| formula | symmetry | method | result |
|---|---|---|---|
| KBa₂GdTe₄ | I4̄m2, no. 119 | r²SCAN+rVV10 | unit-cell volume 623.5 Å³; number of formula units Z 2 |
| B2 TiRu | Pm3̄m, no. 221 | r²SCAN+SOC | unit-cell volume 28.84 Å³; number of atoms in the cell 2 |
| rock-salt MgS | Fm-3m | PBE | unit-cell volume 142.6 Å³; number of formula units Z 4 |
| LiSn₂Br₅ | C2/c, no. 15 | r²SCAN+rVV10 | unit-cell volume 892.2 Å³; number of formula units Z 4 |
| Ir₂Co₃PtAl₂ | Pmmm, no. 47 | HSE06 | unit-cell volume 107.4 Å³; number of formula units Z 1; volume per atom 13.43 Å³ |
| ScCuAlSn | Pmmm, no. 47 | PBEsol | unit-cell volume 69.58 Å³; number of atoms in the cell 4 |
| Ba₃TiMn₂O₉ | Cmm2, no. 35 | PBE+U | unit-cell volume 387.9 Å³; number of atoms in the cell 30 |
| Cd₂SnS₂Te | P3m1, no. 156 | r2SCAN | unit-cell volume (6 atoms) 144.8 Å³; volume per atom 24.13 Å³ |
| vanadium monosulfide (VS) | P6̄m2, no. 187 | PBEsol | unit-cell volume 25.50 Å³; number of formula units Z 1 |
| face-centered cubic gold | - | PW91 | unit-cell volume 71.59 Å³; number of atoms in the cell 4; volume per atom 17.90 Å³ |
| PbSiCO | P3m1, no. 156 | rev-vdW-DF2 | unit-cell volume 58.21 Å³; number of atoms in the cell 4 |
| PtCu | P4/mmm | r2SCAN | unit-cell volume 26.96 Å³; number of formula units Z 1 |
| VNi3 | P63/mmc | r2SCAN | unit-cell volume (Z = 2) 86.93 Å³; volume per atom 10.87 Å³ |
| GaAlP₂ | Cm, no. 8 | GFN1-xTB (tight binding) | unit-cell volume 526.3 Å³; number of formula units Z 6; volume per atom 21.93 Å³ |
| ScZr₃Ru₄ | R3̄m, no. 166 | r2SCAN | unit-cell volume (hexagonal axes, Z = 3) 409.9 Å³ |
| Cd₂ZnTe₃ | I4̄m2, no. 119 | rev-vdW-DF2 | unit-cell volume 408.0 Å³; number of atoms in the cell 12; volume per atom 34.00 Å³ |